DFT results

optB88-vdW gives rhombohedral bismuth telluride a volume of the conventional unit cell (hexagonal axes) of 539.5 Å³ and a number of atoms in the cell of 15. PBEsol gives ordered Zr0.25Hf0.75Si2 (Amm2, orthorhombic) a volume of the conventional unit cell of 387.2 Å³, a number of atoms in the cell of 24 and a volume per atom of 16.13 Å³. HSE06 gives Ni7Cu2 (C2/m) (remark: doubtful: the cell isn't fully relaxed) a volume of the conventional unit cell (18 atoms) of 212.9 Å³ and a volume per atom of 11.83 Å³. MACE-MPA-0 (machine-learned potential) gives Sr5Bi2O2 (P4/mmm, tetragonal) a volume of the conventional unit cell of 264.6 Å³ and a number of formula units Z of 1. r2SCAN+D4 gives SiAs4Te7 (P-3m1, trigonal) a volume of the conventional unit cell (12 atoms) of 330.2 Å³. PBEsol predicts that Sc3InSe6 (R3) has a volume of the conventional unit cell (hexagonal axes) of 722.5 Å³ and a number of formula units Z of 3. r2SCAN gives BaCa2Cd6P6 (P-31m) a volume of the conventional unit cell of 353.9 Å³ and a number of atoms in the cell of 15. HSE06 gives Cs2AgPbBr6 (I4/m, tetragonal) a volume of the conventional unit cell of 724.2 Å³, a number of atoms in the cell of 20 and a volume per atom of 36.21 Å³. r2SCAN predicts that ZrPtIn2 (P4/mmm, tetragonal) has a volume of the conventional unit cell of 79.25 Å³ and a number of formula units Z of 1. r2SCAN+D4 gives C12TeF10 (P21) a volume of the conventional unit cell of 610.4 Å³, a number of formula units Z of 2 and a volume per atom of 13.27 Å³. PET-MAD-S 1.6+D3(BJ) (machine-learned potential) gives BiTeCl (bismuth tellurochloride) (P6_3mc, hexagonal) a volume of the conventional unit cell of 196.8 Å³ and a number of formula units Z of 2. HSE06 predicts that Sr3Ag2Mg2P4 (P-3m1, trigonal) has a volume of the conventional unit cell (Z = 1) of 257.1 Å³ and a volume per atom of 23.37 Å³. HSE12+SOC gives Ti2TaAl3 (P2/m, monoclinic) a volume of the conventional unit cell of 96.91 Å³ and a number of formula units Z of 1. PBEsol gives MoRu (R-3m, rhombohedral) a volume of the conventional unit cell (hexagonal axes) of 86.09 Å³ and a number of formula units Z of 3. PW91 predicts that ZrGe2 (zirconium digermanide) (P2_1/m, monoclinic) has a volume of the conventional unit cell (6 atoms) of 112.5 Å³. PBEsol predicts that Mn (manganese) (P6_3/mmc, hexagonal) has a volume of the conventional unit cell (6 atoms) of 62.02 Å³. r2SCAN gives Yb6O6SeS2 (P-31m) a volume of the conventional unit cell (15 atoms) of 234.1 Å³ and a volume per atom of 15.61 Å³. r2SCAN+rVV10 predicts that Rb2FeScO4 (Pc) has a volume of the conventional unit cell (16 atoms) of 287.0 Å³. PBEsol predicts that CoNi2GeSi2 (Pm, monoclinic) has a volume of the conventional unit cell of 140.0 Å³ and a number of atoms in the cell of 12. PET-OMat-S (machine-learned potential) predicts that LiFeC2O6 (R32, rhombohedral) has a volume of the conventional unit cell (hexagonal axes, Z = 3) of 302.6 Å³. r2SCAN predicts that Nb4PdIn (Cmmm) has a volume of the conventional unit cell (Z = 2) of 214.2 Å³ and a volume per atom of 17.85 Å³. PBEsol predicts that Cs2PdC2 (P-3m1, trigonal) has a volume of the conventional unit cell of 141.8 Å³, a number of atoms in the cell of 5 and a volume per atom of 28.36 Å³. HSE06 predicts that Ag2HgSnS2Te2 (C2, monoclinic) has a volume of the conventional unit cell (Z = 2) of 465.0 Å³. r2SCAN gives MgRh3Zn2 (P-3m1, trigonal) a volume of the conventional unit cell (6 atoms) of 82.26 Å³ and a volume per atom of 13.71 Å³.